Calculated properties

At the HSE06 level, BiFeO(AsO4) (P-1) shows a calculated direct gap E_g^dir of 2.75 eV and a calculated E_g (with SOC) of 2.49 eV.
At the r²SCAN+rVV10 level, BiMnSe2Br (Pnma) (temp. 300 K) shows a median speed of the phonons responsible for heat conduction along the easiest heat-flow direction of 1.2 km/s and a τ_median of heat carriers along the axis of largest κ of 7.3 ps.
At the HSE06 level, the Sn_Bi defect in Ba2SrNBi (P2/m) (1 of 6 replaced) (remark: doubtful: it includes the strain energy of another functional's geometry) shows an energy of substitution of 1.63 eV.
At the r²SCAN+rVV10 with HSE06 band edges level, TeO3(01-12) [R-3c] deposited on LiCl(100) [Fm-3m] shows a ΔE_v (film relative to the substrate) of -1.95 eV and a ΔE_c (film relative to the substrate) of -6.70 eV.
According to HSE06, ThZnAsN (R-3m) has a calculated band gap E_g of 1.36 eV.
At the r2SCAN level, Zn3BeS4 (I-42m) (temp. 600 K) shows a κ_L,a of 8.1 W m-1 K-1, a lattice thermal conductivity κ_l in the b direction of 8.1 W m-1 K-1 and a LTC along the c-axis of 8.5 W m-1 K-1.
According to r2SCAN, TaMnB3 (Cmcm) (remark: metallic, and in good metals electrons carry most of the heat) has a K/μ of 1.22, a speed of longitudinal sound waves of 7.46 km/s, a sound velocity v_T (shear mode) of 4.67 km/s, an average sound speed v_avg of 5.15 km/s, a Debye temperature T_D of 739 K and a glass limit of κ_lat of 2.2 W m-1 K-1.
At the r2SCAN level, BiGeF7 (P21) (temp. 300 K) shows a cubic anharmonic force as a percentage of the harmonic force at classical thermal displacements of 17, a four-phonon scattering as a percentage of all scattering of heat-carrying phonons of 21 and a percentage contribution of tunneling to thermal conductivity of 29.
According to GW (G₀W₀@r²SCAN), copper monoxide (CuO) (P42/mmc) has a QP weight at the VBM of 0.66 and a spectral weight of the quasiparticle peak at the CBM of 0.63.
At the r2SCAN level, Na2BaSi2O6 (P21) shows a highest polar longitudinal optical phonon frequency of 1100 cm^-1.
According to r²SCAN+rVV10 with HSE06 band edges, the N_O defect in tetragonal bismuthyl chloride (P4/nmm) (at the chemical potential limit most favorable to the defect) has a formation energy (charge +2, Fermi level at VBM) of 0.56 eV, a formation energy (charge 0, Fermi level at VBM) of 3.04 eV and a formation energy (charge -1, Fermi level at VBM) of 3.99 eV.
According to r²SCAN+rVV10, La3YSb3 (C2) has an intraband plasma frequency of 1.89 eV, a root-mean-square Fermi velocity of 1.96 ×10⁵ m/s, a ρλ of 28.6 ×10⁻¹⁶ Ω m², a plasma frequency along the direction where it is lowest of 1.83 eV, a plasma frequency along the direction where it is highest of 1.96 eV and a ρλ product along the best axis of 27.4 ×10⁻¹⁶ Ω m².
According to PBEsol, Fr2CsH3 (I4/mmm) has a C13 of 1.63 GPa, a C33 of 26.67 GPa, a C44 of 5.34 GPa, a Poisson's ratio (Hill) of 0.197, a longitudinal acoustic velocity (polycrystalline average) of 1.981 km/s and a polycrystalline shear wave velocity of 1.218 km/s.
At the r2SCAN level, Sc4TiPt5 (P4/mmm) shows a L* value of 76, a colour parameter a* of 2, a CIELAB b* of 38 and a CIELAB chroma of 38.
At the r2SCAN level, amorphous Al54Hf36La10 oxide (remark: a learned potential made the glass) shows a static dielectric constant of 14.601.
According to r2SCAN, RbSF5 (Pnma) has a bulk modulus B_0 of 16 GPa.
According to r²SCAN with HSE06 band edges, the As_Al defect in Al7BN8 (Cm) (Wyckoff 4b, (x, y, z) = (0.34, 0.24, 0.17)) (remark: further charges may be stable) has a trap level E_t − E_v (2+/0) of 3.16 eV, a trap depth E_c − E_t (2+/0) of 1.93 eV, a trap level E_t − E_v (0/2-) of 4.33 eV and a trap depth E_c − E_t (0/2-) of 0.76 eV.
At the r2SCAN level, strontium metasilicate (SrSiO3) (Pna21) (temp. 300 K) shows a lattice thermal conductivity along the a axis within a single 100 nm grain of 2.9 W m-1 K-1, a b-axis lattice thermal conductivity of a single 100 nm grain of 1.7 W m-1 K-1 and a lattice thermal conductivity κ_L of an individual 100 nm crystallite along the c axis of 3.4 W m-1 K-1.
According to r2SCAN, FeIr4Ga3 (P4/mmm) has an intraband plasma frequency of 3.86 eV, a root-mean-square Fermi velocity of 4.06 ×10⁵ m/s, a ρλ of 20.6 ×10⁻¹⁶ Ω m², a plasma frequency along the direction where it is lowest of 3.62 eV, a plasma frequency along the direction where it is highest of 3.98 eV and a ρλ product along the best axis of 19.4 ×10⁻¹⁶ Ω m².
According to HISS, La2PdCu3As4 (P-4m2) has a near-Fermi-level density of states (DOS, window half-width ≈ 0.4 eV) of 0.225 states/eV per atom.
At the r²SCAN+rVV10 level, C9H3Co2FO6 (C2/c) shows an E above hull of 171 meV atom⁻¹, a cohesive energy E_c of 5.70 eV per atom and a ρ of 2.54 g/cm^3.
According to r2SCAN, Pt6SnTe2 (I4mm) has a Fermi-level density of states of 0.32 per eV per atom.
At the r²SCAN+U level, LiGaGe2O6 (C2/c) shows a bulk modulus B_0 of 108 GPa.
According to HSE06, Y2PdZn (P4/mmm) has a Debye characteristic temperature from elastic data of 275.2 K.
According to r2SCAN, ScSi4B18C (C2/m) has a rate of change of the band gap with pressure of 2.2 meV/GPa, a calculated V(dE_g/dV) of -0.41 eV, a calculated hydrostatic deformation potential of the lowest direct gap (dE/d ln V) of -0.26 eV and an incompressibility K of 184 GPa.
According to r2SCAN, Zr2CoNi3Si4 (P-4m2) has a volume scaling exponent of the magnetic moment of 2.30 and an incompressibility K of 185 GPa.
At the r²SCAN+U level, FeGa2SnO6 (P1) shows a barrier height for polarisation switching, upper bound of 162 meV atom⁻¹.
At the r2SCAN level, eitelite Na2Mg(CO3)2 (temp. 300 K) shows a cubic anharmonic force as a percentage of the harmonic force at classical thermal displacements of 14.
According to SevenNet-l3i5 (machine-learned potential), In4NSbAs2 (Pmm2) has an E_form of -0.02 eV per atom.
According to r2SCAN, the (011) surface plane of Sc6Pd5Ge (Immm) (outermost layer half a plane of Ge, subsurface Sc) has a specific surface energy of 1.51 J m-2.
According to r2SCAN, Ir2TaAl (P4/mmm) has an interband contribution to ε_2 at 0.5 eV of 12, an interband contribution to ε_2 at 0.75 eV of 6.9, an interband contribution to ε_2 at 1 eV of 2.7, an interband contribution to ε_2 at 1.25 eV of 2.5, an interband contribution to ε_2 at 1.5 eV of 4.8 and an interband contribution to ε_2 at 2 eV of 17.
At the r2SCAN level, NiRhZnGe (I-4m2) shows an interband contribution to ε_2 at 0.5 eV of 43, an interband contribution to ε_2 at 0.75 eV of 25, an interband contribution to ε_2 at 1 eV of 17, an interband contribution to ε_2 at 1.25 eV of 15, an interband contribution to ε_2 at 1.5 eV of 13 and an interband contribution to ε_2 at 2 eV of 15.